Simulation summary

r2SCAN+rVV10 run on BaSrMg2Bi4 (I4mm) finished: interband imaginary permittivity ε″ at 0.5 eV = 6.0, interband imaginary permittivity ε″ at 0.75 eV = 7.0, interband imaginary permittivity ε″ at 1 eV = 2.4, interband imaginary permittivity ε″ at 1.25 eV = 2.0, interband imaginary permittivity ε″ at 1.5 eV = 2.1, interband imaginary permittivity ε″ at 2 eV = 3.3
r²SCAN run on Bi5Cu4S10 (C2/m) finished: interband imaginary permittivity ε″ at 3 eV = 16, interband imaginary permittivity ε″ at 5 eV = 9.2
r²SCAN run on SrCu4Ga2 (I4/mcm) finished: interband imaginary permittivity ε″ at 3 eV = 12, interband imaginary permittivity ε″ at 5 eV = 5.3
r²SCAN run on Ru5AuGa6 (Immm) finished: interband imaginary permittivity ε″ at 0.5 eV = 90, interband imaginary permittivity ε″ at 0.75 eV = 34, interband imaginary permittivity ε″ at 1 eV = 18, interband imaginary permittivity ε″ at 1.25 eV = 14, interband imaginary permittivity ε″ at 1.5 eV = 12, interband imaginary permittivity ε″ at 2 eV = 15
r²SCAN run on BaMg2Zn4Al (R-3m) finished: interband imaginary permittivity ε″ at 0.5 eV = 59, interband imaginary permittivity ε″ at 0.75 eV = 52, interband imaginary permittivity ε″ at 1 eV = 34, interband imaginary permittivity ε″ at 1.25 eV = 24, interband imaginary permittivity ε″ at 1.5 eV = 31, interband imaginary permittivity ε″ at 2 eV = 24
r²SCAN run on SrPdAuSn2 (P4/nmm) finished: interband imaginary permittivity ε″ at 3 eV = 4.6, interband imaginary permittivity ε″ at 5 eV = 7.1
r²SCAN run on NdNi2As2 (I4/mmm) finished: interband imaginary permittivity ε″ at 0.5 eV = 44, interband imaginary permittivity ε″ at 0.75 eV = 39, interband imaginary permittivity ε″ at 1 eV = 33, interband imaginary permittivity ε″ at 1.25 eV = 21, interband imaginary permittivity ε″ at 1.5 eV = 20, interband imaginary permittivity ε″ at 2 eV = 13
r²SCAN run on Ti3ZnN (Cmcm) finished: interband imaginary permittivity ε″ at 0.5 eV = 43, interband imaginary permittivity ε″ at 0.75 eV = 26, interband imaginary permittivity ε″ at 1 eV = 22, interband imaginary permittivity ε″ at 1.25 eV = 23, interband imaginary permittivity ε″ at 1.5 eV = 29, interband imaginary permittivity ε″ at 2 eV = 20
r2SCAN+rVV10 run on Y6InSe5 (C2/m) finished: interband imaginary permittivity ε″ at 0.5 eV = 26, interband imaginary permittivity ε″ at 0.75 eV = 12, interband imaginary permittivity ε″ at 1 eV = 7.4, interband imaginary permittivity ε″ at 1.25 eV = 8.9, interband imaginary permittivity ε″ at 1.5 eV = 11, interband imaginary permittivity ε″ at 2 eV = 9.4
r2SCAN+rVV10 run on La4P2TeSe (P2/m) finished: interband imaginary permittivity ε″ at 0.5 eV = 7.4, interband imaginary permittivity ε″ at 0.75 eV = 10, interband imaginary permittivity ε″ at 1 eV = 4.9, interband imaginary permittivity ε″ at 1.25 eV = 2.1, interband imaginary permittivity ε″ at 1.5 eV = 1.2, interband imaginary permittivity ε″ at 2 eV = 1.1
r²SCAN run on KRhHfS3 (P21/m) finished: interband imaginary permittivity ε″ at 0.5 eV = 2.3, interband imaginary permittivity ε″ at 0.75 eV = 12, interband imaginary permittivity ε″ at 1 eV = 6.5, interband imaginary permittivity ε″ at 1.25 eV = 8.4, interband imaginary permittivity ε″ at 1.5 eV = 6.6, interband imaginary permittivity ε″ at 2 eV = 2.6
r²SCAN run on AuSi (C2/m) finished: interband imaginary permittivity ε″ at 0.5 eV = 0.74, interband imaginary permittivity ε″ at 0.75 eV = 4.8, interband imaginary permittivity ε″ at 1 eV = 9.2, interband imaginary permittivity ε″ at 1.25 eV = 17, interband imaginary permittivity ε″ at 1.5 eV = 19, interband imaginary permittivity ε″ at 2 eV = 27
r²SCAN run on CaCuGa2Al (I-4m2) finished: interband imaginary permittivity ε″ at 0.5 eV = 21, interband imaginary permittivity ε″ at 0.75 eV = 23, interband imaginary permittivity ε″ at 1 eV = 19, interband imaginary permittivity ε″ at 1.25 eV = 12, interband imaginary permittivity ε″ at 1.5 eV = 10, interband imaginary permittivity ε″ at 2 eV = 20
r²SCAN run on La3Mg2Ag3 (P63/mcm) finished: interband imaginary permittivity ε″ at 3 eV = 8.4, interband imaginary permittivity ε″ at 5 eV = 5.1
r²SCAN run on La2SiP4 (P21/m) finished: interband imaginary permittivity ε″ at 0.5 eV = 5.1, interband imaginary permittivity ε″ at 0.75 eV = 8.0, interband imaginary permittivity ε″ at 1 eV = 5.3, interband imaginary permittivity ε″ at 1.25 eV = 4.4, interband imaginary permittivity ε″ at 1.5 eV = 3.6, interband imaginary permittivity ε″ at 2 eV = 4.6
r²SCAN run on FeNi7 (Fm-3m) finished: interband imaginary permittivity ε″ at 3 eV = 15, interband imaginary permittivity ε″ at 5 eV = 4.4
r²SCAN run on AuTi3S6 (R-3) finished: interband imaginary permittivity ε″ at 3 eV = 7.5, interband imaginary permittivity ε″ at 5 eV = 8.0
r²SCAN run on CaMgPd6 (P4/mmm) finished: interband imaginary permittivity ε″ at 3 eV = 12, interband imaginary permittivity ε″ at 5 eV = 5.3
r²SCAN run on Pd6PtGa2 (Fmmm) finished: interband imaginary permittivity ε″ at 3 eV = 9.6, interband imaginary permittivity ε″ at 5 eV = 5.8
r²SCAN run on Ba2Pd6ZnBi (C2/m) finished: interband imaginary permittivity ε″ at 0.5 eV = 38, interband imaginary permittivity ε″ at 0.75 eV = 29, interband imaginary permittivity ε″ at 1 eV = 29, interband imaginary permittivity ε″ at 1.25 eV = 22, interband imaginary permittivity ε″ at 1.5 eV = 19, interband imaginary permittivity ε″ at 2 eV = 21
r²SCAN run on Hf2CuB2 (Cmmm) finished: interband imaginary permittivity ε″ at 3 eV = 11, interband imaginary permittivity ε″ at 5 eV = 10
r²SCAN run on Y2AuZn3 (Fmmm) finished: interband imaginary permittivity ε″ at 3 eV = 5.5, interband imaginary permittivity ε″ at 5 eV = 7.9
r2SCAN+rVV10 run on La6GeSb2S3 (C2/m) finished: interband imaginary permittivity ε″ at 0.5 eV = 4.8, interband imaginary permittivity ε″ at 0.75 eV = 2.9, interband imaginary permittivity ε″ at 1 eV = 3.6, interband imaginary permittivity ε″ at 1.25 eV = 5.6, interband imaginary permittivity ε″ at 1.5 eV = 6.9, interband imaginary permittivity ε″ at 2 eV = 6.2
r²SCAN run on Mg3Rh2Ag (Cmmm) finished: interband imaginary permittivity ε″ at 3 eV = 9.3, interband imaginary permittivity ε″ at 5 eV = 3.6